DFT results

crystal; space group; case; theory; remark; result
LuOI; P4/nmm; electrons; r2SCAN with spin–orbit coupling; -; "Seebeck coefficient at 300 K and a carrier concentration of 1e+18 cm⁻³ -658 uV/K; Seebeck coefficient at 300 K and a carrier concentration of 1e+19 cm⁻³ -460 uV/K; Seebeck coefficient at 300 K and a carrier concentration of 1e+20 cm⁻³ -263 uV/K; Seebeck coefficient at 300 K and a carrier concentration of 1e+21 cm⁻³ -81 uV/K"
SrAlSiN3; P2_1; holes; HSE06 with spin–orbit coupling; -; "Seebeck coefficient at 300 K and a carrier concentration of 1e+18 cm⁻³ 522 uV/K; Seebeck coefficient at 300 K and a carrier concentration of 1e+19 cm⁻³ 325 uV/K; Seebeck coefficient at 300 K and a carrier concentration of 1e+20 cm⁻³ 143 uV/K; Seebeck coefficient at 300 K and a carrier concentration of 1e+21 cm⁻³ 45 uV/K"
C4H10CaN2O10; C2/c; holes; r2SCAN with spin–orbit coupling; The holes are so heavy that they may hop rather than move in bands, which the calculation assumes; "Seebeck coefficient at 300 K and a carrier concentration of 1e+18 cm⁻³ 731 uV/K; Seebeck coefficient at 300 K and a carrier concentration of 1e+19 cm⁻³ 533 uV/K; Seebeck coefficient at 300 K and a carrier concentration of 1e+20 cm⁻³ 334 uV/K; Seebeck coefficient at 300 K and a carrier concentration of 1e+21 cm⁻³ 135 uV/K"
Ag4SnP10; R3m; holes; r2SCAN with spin–orbit coupling; The undoped crystal's own electrons and holes change the coefficient by 10 μV/K or more up to 10²⁰ per cm³ at 300 K, up to 10²⁰ at 600 K and up to 10²⁰ at 900 K, and the second set's often at heavier doping and lower temperature too. Those values, of which some even have their sign reversed, hang on the overlap, and on giving electrons and holes the same relaxation time. r2SCAN can close a real gap. HSE06 gives these bands no gap; "Seebeck coefficient at 300 K and a carrier concentration of 1e+18 cm⁻³ 4 uV/K; Seebeck coefficient at 300 K and a carrier concentration of 1e+19 cm⁻³ 6 uV/K; Seebeck coefficient at 300 K and a carrier concentration of 1e+20 cm⁻³ 19 uV/K; Seebeck coefficient at 300 K and a carrier concentration of 1e+21 cm⁻³ 25 uV/K"
Ag4Bi2O5; Pnna; negative charge carriers (e⁻); r2SCAN with spin–orbit coupling; -; "Seebeck coefficient at 300 K and a carrier concentration of 1e+18 cm⁻³ -609 uV/K; Seebeck coefficient at 300 K and a carrier concentration of 1e+19 cm⁻³ -411 uV/K; Seebeck coefficient at 300 K and a carrier concentration of 1e+20 cm⁻³ -215 uV/K; Seebeck coefficient at 300 K and a carrier concentration of 1e+21 cm⁻³ -57 uV/K"
kotoite (Mg3(BO3)2); -; negative charge carriers (e⁻); HSE06 with spin–orbit coupling; -; "Seebeck coefficient at 300 K and a carrier concentration of 1e+18 cm⁻³ -392 uV/K; Seebeck coefficient at 300 K and a carrier concentration of 1e+19 cm⁻³ -203 uV/K; Seebeck coefficient at 300 K and a carrier concentration of 1e+20 cm⁻³ -62 uV/K"
Ag2CrO4; Fd-3m; holes; HSE06 with spin–orbit coupling; -; "Seebeck coefficient at 300 K and a carrier concentration of 1e+18 cm⁻³ 579 uV/K; Seebeck coefficient at 300 K and a carrier concentration of 1e+19 cm⁻³ 384 uV/K; Seebeck coefficient at 300 K and a carrier concentration of 1e+20 cm⁻³ 212 uV/K; Seebeck coefficient at 300 K and a carrier concentration of 1e+21 cm⁻³ 103 uV/K"
TbCu4In; F-43m; holes; HSE; -; "Seebeck coefficient at 300 K and a carrier concentration of 1e+18 cm⁻³ 11 uV/K; Seebeck coefficient at 300 K and a carrier concentration of 1e+19 cm⁻³ 19 uV/K; Seebeck coefficient at 300 K and a carrier concentration of 1e+20 cm⁻³ 73 uV/K; Seebeck coefficient at 300 K and a carrier concentration of 1e+21 cm⁻³ 80 uV/K"
Y3Rh9Sn3Si2; P-62m; negative charge carriers (e⁻); r2SCAN with spin–orbit coupling; The undoped crystal's own electrons and holes change the coefficient by 10 μV/K or more up to 10²¹ per cm³ at 300 K, up to 10²¹ at 600 K and up to 10²¹ at 900 K, and the second set's often at heavier doping and lower temperature too. Those values hang on the overlap, and on giving electrons and holes the same relaxation time. HSE06 gives these bands no gap; "Seebeck coefficient at 300 K and a carrier concentration of 1e+18 cm⁻³ -7 uV/K; Seebeck coefficient at 300 K and a carrier concentration of 1e+19 cm⁻³ -7 uV/K; Seebeck coefficient at 300 K and a carrier concentration of 1e+20 cm⁻³ -9 uV/K; Seebeck coefficient at 300 K and a carrier concentration of 1e+21 cm⁻³ -19 uV/K"
CaGeO3 wollastonite; P-1; negative charge carriers (e⁻); r2SCAN with spin–orbit coupling; -; "Seebeck coefficient at 300 K and a carrier concentration of 1e+18 cm⁻³ -394 uV/K; Seebeck coefficient at 300 K and a carrier concentration of 1e+19 cm⁻³ -204 uV/K; Seebeck coefficient at 300 K and a carrier concentration of 1e+20 cm⁻³ -64 uV/K"
AgBO2; I-42d; negative charge carriers (e⁻); r2SCAN with spin–orbit coupling; -; "Seebeck coefficient at 300 K and a carrier concentration of 1e+18 cm⁻³ -400 uV/K; Seebeck coefficient at 300 K and a carrier concentration of 1e+19 cm⁻³ -210 uV/K; Seebeck coefficient at 300 K and a carrier concentration of 1e+20 cm⁻³ -67 uV/K"
LuGaO3; P6_3cm; negative charge carriers (e⁻); HSE06 with spin–orbit coupling; -; "Seebeck coefficient at 300 K and a carrier concentration of 1e+18 cm⁻³ -364 uV/K; Seebeck coefficient at 300 K and a carrier concentration of 1e+19 cm⁻³ -175 uV/K; Seebeck coefficient at 300 K and a carrier concentration of 1e+20 cm⁻³ -51 uV/K"